{"compound": "Ba₂GaSbO", "space_group": "P2₁/m, No. 11", "method": "r2SCAN+rVV10", "n(Sb 5s) per atom summed over filled states": 1.7, "VBM-referenced center of mass of the occupied Sb 5s partial DOS [eV]": -8.92, "n(Sb 5p) per atom summed over filled states": 4.3, "VBM-referenced center of mass of the occupied Sb 5p partial DOS [eV]": -1.92, "n(O 2p) per atom summed over filled states": 5.1, "VBM-referenced center of mass of the occupied O 2p partial DOS [eV]": -3.99}
{"compound": "Nd₃FeGaS₇", "space_group": "P6₃, No. 173", "method": "r²SCAN", "n(S 3p) per atom summed over filled states": 4.7, "VBM-referenced center of mass of the occupied S 3p partial DOS [eV]": -3.13}
{"compound": "K₄CdNp₃O₁₂", "space_group": "Im-3m, No. 229", "method": "r2SCAN+U", "n(K 3p) per atom summed over filled states": 6.0, "VBM-referenced center of mass of the occupied K 3p partial DOS [eV]": -11.85, "n(Cd 4d) per atom summed over filled states": 9.9, "VBM-referenced center of mass of the occupied Cd 4d partial DOS [eV]": -6.72, "n(Np 6d) per atom summed over filled states": 1.7, "VBM-referenced center of mass of the occupied Np 6d partial DOS [eV]": -3.18}
{"compound": "Hf₃Nb₂Ge₃", "space_group": "P6₃/mcm, No. 193", "method": "r²SCAN", "n(Ge 4p) per atom summed over filled states": 3.0, "Ge 4p-band center vs. EF (occupied states) [eV]": -3.57}
{"compound": "ZrRhGa", "space_group": "P-62m", "method": "r²SCAN", "n(Zr 4d) per atom summed over filled states": 2.9, "Zr 4d-band center vs. EF (occupied states) [eV]": -2.52, "n(Rh 4d) per atom summed over filled states": 8.3, "Rh 4d-band center vs. EF (occupied states) [eV]": -2.97, "n(Ga 4s) per atom summed over filled states": 1.1, "Ga 4s-band center vs. EF (occupied states) [eV]": -6.94}
{"compound": "ZnMn₂Se₄", "space_group": "Fd-3m, No. 227", "method": "r²SCAN", "n(Zn 3d) per atom summed over filled states": 10, "Zn 3d-band center vs. EF (occupied states) [eV]": -7.21, "n(Mn 3d) per atom summed over filled states": 5.3, "Mn 3d-band center vs. EF (occupied states) [eV]": -3.52, "n(Se 4p) per atom summed over filled states": 4.9, "Se 4p-band center vs. EF (occupied states) [eV]": -3.15}
{"compound": "VNiPd₆", "space_group": "P4/mmm, No. 123", "method": "r²SCAN", "n(V 3d) per atom summed over filled states": 3.6, "V 3d-band center vs. EF (occupied states) [eV]": -2.08, "n(Ni 3d) per atom summed over filled states": 8.6, "Ni 3d-band center vs. EF (occupied states) [eV]": -2.41, "n(Pd 4d) per atom summed over filled states": 9.3, "Pd 4d-band center vs. EF (occupied states) [eV]": -2.96}
{"compound": "Ca(H₂PO₄)₂·H₂O", "space_group": "P-1, No. 2", "method": "r2SCAN+rVV10", "n(H 1s) per atom summed over filled states": 0.4, "VBM-referenced center of mass of the occupied H 1s partial DOS [eV]": -6.94, "n(P 3p) per atom summed over filled states": 1.1, "VBM-referenced center of mass of the occupied P 3p partial DOS [eV]": -4.92, "n(O 2p) per atom summed over filled states": 5.0, "VBM-referenced center of mass of the occupied O 2p partial DOS [eV]": -2.70}
{"compound": "YAu₆In", "space_group": "C2/m, No. 12", "method": "r²SCAN", "n(Y 4d) per atom summed over filled states": 2.3, "Y 4d-band center vs. EF (occupied states) [eV]": -3.31, "n(Au 5d) per atom summed over filled states": 9.7, "Au 5d-band center vs. EF (occupied states) [eV]": -4.63, "n(In 5s) per atom summed over filled states": 1.4, "In 5s-band center vs. EF (occupied states) [eV]": -5.98}
{"compound": "Eu₃VO₅(OH)₃", "space_group": "P2₁/m, No. 11", "method": "r²SCAN", "n(Eu 5d) per atom summed over filled states": 1.0, "Eu 5d-band center vs. EF (occupied states) [eV]": -4.44, "n(Eu 4f) per atom summed over filled states": 6.4, "Eu 4f-band center vs. EF (occupied states) [eV]": -0.97, "n(V 3d) per atom summed over filled states": 2.9, "V 3d-band center vs. EF (occupied states) [eV]": -5.35}
{"compound": "Ca₃Mg₂Pt₃In", "space_group": "Amm2, No. 38", "method": "r²SCAN", "n(Pt 5d) per atom summed over filled states": 9.5, "Pt 5d-band center vs. EF (occupied states) [eV]": -3.12, "n(In 5s) per atom summed over filled states": 1.5, "In 5s-band center vs. EF (occupied states) [eV]": -5.74, "n(In 5p) per atom summed over filled states": 2.6, "In 5p-band center vs. EF (occupied states) [eV]": -2.95}
{"compound": "Pd₃Au₃Ga₂", "space_group": "P-62m, No. 189", "method": "r²SCAN", "n(Ga 4p) per atom summed over filled states": 2.2, "Ga 4p-band center vs. EF (occupied states) [eV]": -4.21}
{"compound": "Sr₂AgAu₆Al", "space_group": "C2/m, No. 12", "method": "r²SCAN", "n(Ag 4d) per atom summed over filled states": 9.9, "Ag 4d-band center vs. EF (occupied states) [eV]": -4.85, "n(Au 5d) per atom summed over filled states": 9.8, "Au 5d-band center vs. EF (occupied states) [eV]": -4.71, "n(Al 3p) per atom summed over filled states": 2.6, "Al 3p-band center vs. EF (occupied states) [eV]": -3.57}
{"compound": "Rb₂Ni₃InF₁₂", "space_group": "R-3m, No. 166", "method": "r2SCAN+U", "n(In 5p) per atom summed over filled states": 0.5, "In 5p-band center vs. EF (occupied states) [eV]": -4.14, "n(F 2p) per atom summed over filled states": 5.7, "F 2p-band center vs. EF (occupied states) [eV]": -3.22}
{"compound": "BaCuMgTe₃", "space_group": "Cmcm, No. 63", "method": "r2SCAN+rVV10", "n(Te 5p) per atom summed over filled states": 5.1, "Te 5p-band center vs. EF (occupied states) [eV]": -2.12}
{"compound": "C₂H₆ClN₃OS", "space_group": "P2₁/c, No. 14", "method": "r2SCAN+rVV10", "n(C 2p) per atom summed over filled states": 2.4, "VBM-referenced center of mass of the occupied C 2p partial DOS [eV]": -5.85, "n(H 1s) per atom summed over filled states": 0.5, "VBM-referenced center of mass of the occupied H 1s partial DOS [eV]": -7.58, "n(O 2p) per atom summed over filled states": 5.0, "VBM-referenced center of mass of the occupied O 2p partial DOS [eV]": -3.95}